We ran Stillinger-Weber (force field) on ZnHg4Se4Te [Imm2] and found that its volume of the unit cell is 562.1 Å³ and its number of formula units Z is 2. When Al2SnO5 [Pnna] is calculated with r2SCAN+rVV10, the volume of the unit cell (Z = 4) is 315.2 Å³. When MgHfO3 [Cmce] is calculated with DFT-PBE, the volume of the unit cell is 495.6 Å³ and the number of atoms in the cell is 40. We ran DFT-r2SCAN on Ru4TiHf3 [Im-3m] and found that its volume of the unit cell is 260.5 Å³, its number of formula units Z is 2 and its volume per atom is 16.28 Å³. When ScSrLiAs2 [I-4m2] is calculated with DFT-r2SCAN, the volume of the unit cell (10 atoms) is 237.2 Å³. When SnMn6MgGe5 [P-6m2] is calculated with DFT-PBEsol, the volume of the unit cell is 184.4 Å³ and the number of atoms in the cell is 13. When Ga6CuIr [P-6m2] is calculated with PET-OMat-S (machine-learned potential), the volume of the unit cell is 134.8 Å³, the number of atoms in the cell is 8 and the volume per atom is 16.86 Å³. When K2BaAs4S10 [P1] is calculated with r2SCAN+rVV10, the volume of the unit cell (17 atoms) is 471.8 Å³. When rock-salt BiY is calculated with r2SCAN+rVV10, the volume of the unit cell (8 atoms) is 249.2 Å³. We ran r2SCAN+U+rVV10 on CuSiF6·4H2O [P21/c] and found that its volume of the unit cell (Z = 2) is 335.2 Å³ and its volume per atom is 8.380 Å³. When Fe3Co2Mn [P-3m1] is calculated with DFT-PBE, the volume of the unit cell (Z = 1) is 69.29 Å³ and the volume per atom is 11.55 Å³. When SnZrBa2O6 [Fm-3m] is calculated with rigid-ion Morse (force field), the volume of the unit cell (Z = 4) is 575.8 Å³.